Computed values

Calculations on Pb3GeO8 (P-4m2, tetragonal) with PBEsol (remark: doubtful: two programs disagree under PBEsol) yield a wavenumber of the lowest-lying optical phonon at the Brillouin zone centre (negative if imaginary) of -132.4 cm^-1.
Calculations on Ti5MoCo4 (P4/mmm) (+1.5% biaxial strain in the (110) plane, other dimensions held) with PBEsol yield a wavenumber of the lowest-lying optical phonon at the Brillouin zone centre (negative if imaginary) of 57.69 cm^-1.
With r²SCAN, we obtain for Al2Se3 (Imm2) a wavenumber of the lowest-lying optical phonon at the Brillouin zone centre (negative if imaginary) of 59.67 cm^-1, an orientation-averaged phonon thermal conductivity at room temperature of 10.90 W/m-K and an average lattice thermal conductivity of the isotopically pure crystal at room temperature of 11.54 W/m-K.
Calculations on In2Al2PSb3 (P3m1, trigonal) (on the lattice of In2Ga2PSb3) with PET-MAD-S 1.6 (machine-learned potential) yield a wavenumber of the lowest-lying optical phonon at the Brillouin zone centre (negative if imaginary) of 31.34 cm^-1.
With HSE06, we obtain for Nb2AlN (R-3m, rhombohedral) a wavenumber of the lowest-lying optical phonon at the Brillouin zone centre (negative if imaginary) of 123.2 cm^-1.
With PBEsol, we obtain for Tl2CdF4 (I4/mmm, tetragonal) a wavenumber of the lowest-lying optical phonon at the Brillouin zone centre (negative if imaginary) of -47.91 cm^-1, a relative permittivity εr (electronic contribution, averaged over directions) of 3.472, a n_avg (long-wavelength limit, mean over directions) of 1.863 and an optical birefringence (extraordinary minus ordinary) of 0.072.
With PET-OMat-S+D3(BJ) (machine-learned potential), we obtain for AuGaTe2 (P1, triclinic) (-0.5% biaxial strain in the (001) plane) a wavenumber of the lowest-lying optical phonon at the Brillouin zone centre (negative if imaginary) of 26.65 cm^-1.
Calculations on YBaCuFeO5 (P4mm, tetragonal) (+1% uniaxial strain along [001]) with PBEsol (remark: not the ground state) yield a wavenumber of the lowest-lying optical phonon at the Brillouin zone centre (negative if imaginary) of 86.19 cm^-1.
Calculations on PdAu5 (Cmmm) with r²SCAN yield a wavenumber of the lowest-lying optical phonon at the Brillouin zone centre (negative if imaginary) of 66.57 cm^-1.
Calculations on Co4ZrTaSi4 (Cmmm) (+0.8% biaxial strain in the (001) plane) with PET-MAD-S 1.6 (machine-learned potential) yield a wavenumber of the lowest-lying optical phonon at the Brillouin zone centre (negative if imaginary) of 76.94 cm^-1.
Calculations on FeCu2Ga4 (I4/mmm) (-3% biaxial strain in the (100) plane) with HSE06 yield a wavenumber of the lowest-lying optical phonon at the Brillouin zone centre (negative if imaginary) of 68.89 cm^-1.
With PET-MAD-S 1.6 (machine-learned potential), we obtain for B5P3Sb2 (R3m, rhombohedral) a wavenumber of the lowest-lying optical phonon at the Brillouin zone centre (negative if imaginary) of 79.77 cm^-1.
With r²SCAN, we obtain for Al2B3N5 (R3m, rhombohedral) (-2.25% biaxial strain in the (0001) plane) a wavenumber of the lowest-lying optical phonon at the Brillouin zone centre (negative if imaginary) of 141.8 cm^-1, an orientation-averaged phonon thermal conductivity at room temperature of 125.2 W/m-K, a phonon thermal conductivity perpendicular to the c-axis at room temperature of 159.5 W/m-K and an average lattice thermal conductivity of the isotopically pure crystal at room temperature of 133.1 W/m-K.
With PET-OMat-S (machine-learned potential), we obtain for In7PAs5Sb (R3m, rhombohedral) (remark: metallic, and in good metals electrons carry most of the heat; the lattice part leaves out scattering by electrons, so may be too high) a wavenumber of the lowest-lying optical phonon at the Brillouin zone centre (negative if imaginary) of 21.96 cm^-1, an orientation-averaged phonon thermal conductivity at room temperature of 7.410 W/m-K, a phonon thermal conductivity perpendicular to the c-axis at room temperature of 7.874 W/m-K, a c-axis κ_lat at room temperature of 6.482 W/m-K and an average lattice thermal conductivity of the isotopically pure crystal at room temperature of 7.421 W/m-K.
With PBEsol, we obtain for Mn10PbSi (C2/m, monoclinic) (remark: doubtful) a wavenumber of the lowest-lying optical phonon at the Brillouin zone centre (negative if imaginary) of 64.20 cm^-1.
Calculations on GeSi4C5 (R3m, rhombohedral) with PET-OMat-S+D3(BJ) (machine-learned potential) yield a wavenumber of the lowest-lying optical phonon at the Brillouin zone centre (negative if imaginary) of 130.9 cm^-1, an orientation-averaged phonon thermal conductivity at room temperature of 217.4 W/m-K, a phonon thermal conductivity perpendicular to the c-axis at room temperature of 264.4 W/m-K, a c-axis κ_lat at room temperature of 123.3 W/m-K and an average lattice thermal conductivity of the isotopically pure crystal at room temperature of 283.1 W/m-K.
Calculations on KAuICl (R3m) with PBEsol yield a wavenumber of the lowest-lying optical phonon at the Brillouin zone centre (negative if imaginary) of 47.91 cm^-1, a relative permittivity εr (electronic contribution, averaged over directions) of 2.687, a n_avg (long-wavelength limit, mean over directions) of 1.639 and an optical birefringence (extraordinary minus ordinary) of 0.324.
Calculations on MgHgZn2O4 (I-42m) with MACE-MPA-0 (machine-learned potential) yield a wavenumber of the lowest-lying optical phonon at the Brillouin zone centre (negative if imaginary) of 75.32 cm^-1.
Calculations on NbNiPt (C2/c, monoclinic) (+4.5% biaxial strain in the (001) plane, other dimensions held) with r²SCAN yield a wavenumber of the lowest-lying optical phonon at the Brillouin zone centre (negative if imaginary) of 75.83 cm^-1.
Calculations on quaternary Heusler MnCoNiSn (F-43m) (+0.5% biaxial strain in the (001) plane) with PBEsol yield a wavenumber of the lowest-lying optical phonon at the Brillouin zone centre (negative if imaginary) of 178.9 cm^-1.
With vdW-DF3-opt2, we obtain for Mg2Hg2Se3Te (R3m, rhombohedral) (+2% biaxial strain in the (11-20) plane) a wavenumber of the lowest-lying optical phonon at the Brillouin zone centre (negative if imaginary) of 17.86 cm^-1.
Calculations on Sr2Fe2OS2Br2 (I4/mmm, tetragonal) with r²SCAN yield a wavenumber of the lowest-lying optical phonon at the Brillouin zone centre (negative if imaginary) of 36.01 cm^-1.
With PBEsol, we obtain for K2O (Pnma) a wavenumber of the lowest-lying optical phonon at the Brillouin zone centre (negative if imaginary) of 61.69 cm^-1, a relative permittivity εr (electronic contribution, averaged over directions) of 3.320 and a n_avg (long-wavelength limit, mean over directions) of 1.822.
With PET-OMat-S (machine-learned potential), we obtain for Y3Ru2In (P4/mmm, tetragonal) a wavenumber of the lowest-lying optical phonon at the Brillouin zone centre (negative if imaginary) of 61.63 cm^-1.